Computed values

crystal & space group & system & theory & result \\
\hline
Ti-Nb-Bi compound Ti5NbBi2 & No. 115 & (001) face, Bi-terminated, with 2 Ti beneath and, on the other side, Ti-terminated, with Bi beneath & r2SCAN meta-GGA & average surface formation energy 1.46 J m-2; average of the principal surface stresses (mean of both faces, tension positive) 1.4 N/m \\
wurtzite aluminium nitride & - & (Mg_Al + O_N) complex & HSE06 hybrid DFT & (+/0) thermodynamic transition level above the valence band edge 0.10 eV; donor ionization energy (+/0) 5.50 eV \\